DFT results

Formula; Space group; Theory; Result
C4H6N4O3Te2; P-1; r2SCAN+D3(BJ); cell volume (Z = 2) 462.5 Å³
ZrWMo4N6; P3m1; PBEsol; "volume of the conventional unit cell (Z = 1) 121.9 Å³; volume per atom 10.16 Å³"
TaZn₂; P6₃/mmc, #194; r2SCAN; volume of the unit cell (Z = 4) 174.6 Å³
AgMg2InTe4; I-42m; r2SCAN; "cell volume 542.9 Å³; number of atoms in the cell 16"
RaBa₃Ta₂O₉; P3, #143; PBEsol; unit-cell volume (15 atoms) 247.8 Å³
BaCu₂S₂; I4/mmm, #139; r2SCAN; "cell volume V 191.1 Å³; number of atoms in the cell 10; volume per atom 19.11 Å³"
Si₄GeC₃; P4̄3m, #215; PBE; unit cell volume (Z = 1) 103.6 Å³
V2NiP3; C2/m; r2SCAN; "cell volume (24 atoms) 320.2 Å³; volume per atom 13.34 Å³"
YMg₂SbO₆; R3, #146; r2SCAN+D3(BJ); cell volume V (hexagonal axes, Z = 3) 346.6 Å³
CaCuZn₂Sn; Fmm2, #42; HISS+SOC; cell volume (Z = 4) 409.0 Å³
Ra₄CeMn₃O₁₂; R3̄m, #166; r2SCAN+U; "cell volume (hexagonal axes) 877.2 Å³; number of formula units Z 3; volume per atom 14.62 Å³"
CoPtB₂; Amm2, #38; rMS-RPBEl; "volume of the conventional unit cell 73.60 Å³; number of atoms in the cell 8"
Cd₂SnSe₂Te; I4/mmm, #139; MACE-MPA-0 (machine-learned potential); cell volume (Z = 2) 322.2 Å³
FeCoPd₂; Pmmm, #47; PBEsol; "unit cell volume 51.79 Å³; number of formula units Z 1; volume per atom 12.95 Å³"
BaV₄O₉; P4/n, #85; r2SCAN+U; "cell volume V 412.2 Å³; number of atoms in the cell 28"
Mg₂Cd₂HgSe₅; P3m1, #156; MACE-MPA-0 (machine-learned potential); "volume of the unit cell 583.2 Å³; number of atoms in the cell 20"
Zr₂Ga; I4/mcm, #140; r2SCAN; "cell volume V (12 atoms) 244.1 Å³; volume per atom 20.34 Å³"
ScWN₃; Pmc2₁, #26; r2SCAN; cell volume V (Z = 2) 118.9 Å³
SbSeI; Pnma; revPBE+D3; "unit cell volume 356.5 Å³; number of atoms in the cell 12"
NaCdP; P6₃mc, #186; PET-MAD-S 1.6 (machine-learned potential); cell volume (6 atoms) 151.6 Å³
Y₃RuZn₂; P4/mmm, #123; optB88-vdW; "volume of the conventional unit cell 130.4 Å³; number of formula units Z 1"
In2GaAlO6; R3; PBE+D3; unit cell volume (hexagonal axes, 30 atoms) 335.8 Å³
PdPtSe₂; R3m, #160; r2SCAN+rVV10; "unit cell volume (hexagonal axes) 235.4 Å³; number of formula units Z 3"
PdTi₂O₆; P3̄1m, #162; r2SCAN+rVV10; unit-cell volume (9 atoms) 103.7 Å³